Computed values

When L12 FePt3 is calculated with SevenNet-0 (machine-learned potential) (remark: not the ground state), the conventional cell volume (4 atoms) is 58.49 Å³ and the volume per atom is 14.62 Å³. When CsCP (R3m) is calculated with DFT-LDA, the unit cell volume (hexagonal axes, 9 atoms) is 323.5 Å³ and the volume per atom is 35.95 Å³. When Pb4Si3 (R3m) is calculated with GGA-PBEsol, the unit cell volume (hexagonal axes) is 1277 Å³ and the number of formula units Z is 6. When nickel dichromate (NiCr2O7) (R-3) is calculated with r2SCAN+U, the cell volume (hexagonal axes, Z = 24) is 3463 Å³. We ran r2SCAN+rVV10 on C18H10O3S3 (P-1) and found that its unit cell volume (Z = 2) is 736.4 Å³ and its volume per atom is 10.83 Å³. We ran PET-MAD-S 1.6 (machine-learned potential) on Li2CuBi (Fm-3m) and found that its volume of the conventional unit cell is 268.2 Å³ and its number of atoms in the cell is 16. When KNiF5 (P212121) is calculated with r²SCAN, the unit cell volume is 369.6 Å³, the number of formula units Z is 4 and the volume per atom is 13.20 Å³. We ran GGA-PBEsol on Cs3RbSe2 (I-42d) and found that its volume of the conventional unit cell is 1111 Å³, its number of formula units Z is 4 and its volume per atom is 46.29 Å³. When AgInTe2 (Pna21) is calculated with GGA-PBEsol, the cell volume (16 atoms) is 528.2 Å³. We ran r²SCAN on Hf8MoPt2 (C2/m) and found that its cell volume (Z = 2) is 453.0 Å³ and its volume per atom is 20.59 Å³. We ran r²SCAN on Co4Al3Si (P4/mmm) and found that its unit cell volume (8 atoms) is 88.72 Å³ and its volume per atom is 11.09 Å³. We ran HSE on pyrochlore yttrium dititanate and found that its cell volume is 1020 Å³ and its number of formula units Z is 8. We ran r²SCAN on CaIrZnAl (Amm2) and found that its cell volume V (16 atoms) is 313.9 Å³. When Fe4CoNi5 (P4/mmm) is calculated with EAM (force field), the unit cell volume (Z = 1) is 112.5 Å³. We ran r2SCAN+rVV10 on Rb2InSbI6 (R3) and found that its cell volume V (hexagonal axes, Z = 3) is 1354 Å³. We ran HSE on Ba3InO4F (I4/mcm) and found that its unit cell volume is 652.5 Å³ and its number of formula units Z is 4.